{"formula": "monoclinic PbIn2Cl2Br2", "sg": "C2/m, No. 12", "xc": "SCAN+rVV10", "cell volume [Å³]": 461.5, "number of formula units Z": 2}
{"formula": "trigonal Pt3V2S3Se7", "sg": "P3m1, No. 156", "xc": "r²SCAN+D3(BJ)", "conventional cell volume (Z = 1) [Å³]": 299.1, "volume per atom [Å³]": 19.94}
{"formula": "orthorhombic ZnAu2Pd2", "sg": "Fmmm, No. 69", "xc": "HSE06", "cell volume V (20 atoms) [Å³]": 313.4}
{"formula": "L10 IrNb", "xc": "PBEsol", "volume of the conventional unit cell [Å³]": 31.12, "number of atoms in the cell": 2}
{"formula": "cubic Ag", "sg": "Fm-3m, No. 225", "xc": "rSCAN", "volume of the unit cell [Å³]": 69.17, "number of atoms in the cell": 4}
{"formula": "cubic CuBC4N4", "sg": "P-43m, No. 215", "xc": "MS2", "conventional cell volume [Å³]": 156.9, "number of atoms in the cell": 10, "volume per atom [Å³]": 15.69}
{"formula": "cubic ZrV", "sg": "Pm-3m, No. 221", "xc": "CHGNet 0.3.0 (machine-learned potential)", "remark": "not the ground state", "unit cell volume [Å³]": 36.84, "number of formula units Z": 1, "volume per atom [Å³]": 18.42}
{"formula": "trigonal MoZrW2S8", "sg": "P3m1, No. 156", "xc": "r²SCAN+rVV10", "volume of the unit cell (12 atoms) [Å³]": 228.9}
{"formula": "orthorhombic InAu2Fe", "sg": "Pmmm, No. 47", "xc": "HSE03", "volume of the conventional unit cell (Z = 1) [Å³]": 70.47}
{"formula": "hexagonal Sc2AsS", "sg": "P6_3/mmc, No. 194", "xc": "r2SCAN", "volume of the unit cell [Å³]": 154.2, "number of atoms in the cell": 8}
{"formula": "cubic SnCoY", "sg": "F-43m, No. 216", "xc": "r2SCAN", "unit cell volume [Å³]": 275.2, "number of formula units Z": 4, "volume per atom [Å³]": 22.93}
{"formula": "Ga3AlP2As2", "sg": "P3m1", "xc": "PBEsol", "cell volume (8 atoms) [Å³]": 171.3, "volume per atom [Å³]": 21.41}
{"formula": "orthorhombic Tl5Cs3", "sg": "Cmcm, No. 63", "xc": "r²SCAN+rVV10", "unit cell volume [Å³]": 1438, "number of atoms in the cell": 32}
{"formula": "trigonal Al2SrSi2", "sg": "P-3m1, No. 164", "xc": "PBE+D3", "cell volume [Å³]": 111.2, "number of formula units Z": 1, "volume per atom [Å³]": 22.24}
{"formula": "trigonal SnGe6C", "sg": "P3m1, No. 156", "xc": "LDA", "volume of the unit cell (Z = 1) [Å³]": 160.7, "volume per atom [Å³]": 20.09}
{"formula": "NaCl-type NaI", "xc": "SevenNet-0 (machine-learned potential)", "conventional cell volume [Å³]": 276.3, "number of formula units Z": 4}
{"formula": "BaMn4F11", "sg": "P21", "xc": "r2SCAN", "volume of the unit cell (32 atoms) [Å³]": 446.4}
{"formula": "hexagonal Al3CoY3Ge2", "sg": "P-62m, No. 189", "xc": "r2SCAN", "unit-cell volume [Å³]": 172.3, "number of atoms in the cell": 9}
{"formula": "Sr2NiCuSb2", "sg": "P-6m2", "xc": "r²SCAN+rVV10", "cell volume [Å³]": 152.1, "number of atoms in the cell": 6, "volume per atom [Å³]": 25.35}
{"formula": "cubic Be4Na10Si4O17", "sg": "P-43m, No. 215", "xc": "r2SCAN", "conventional cell volume [Å³]": 381.5, "number of atoms in the cell": 35}
{"formula": "La4Ni2Zn2BC", "sg": "I4/mmm", "xc": "PET-OMat-S (machine-learned potential)", "unit cell volume (20 atoms) [Å³]": 436.5}
{"formula": "hexagonal Li3As", "sg": "P6_3/mmc, No. 194", "xc": "HSE06", "volume of the unit cell (8 atoms) [Å³]": 126.3}
{"formula": "monoclinic MoP2", "sg": "C2/m, No. 12", "xc": "LDA", "volume of the conventional unit cell (12 atoms) [Å³]": 170.6, "volume per atom [Å³]": 14.21}
{"formula": "Mn7Os2Ir2Ga", "sg": "I-4m2", "xc": "SCAN", "volume of the unit cell (Z = 2) [Å³]": 318.2}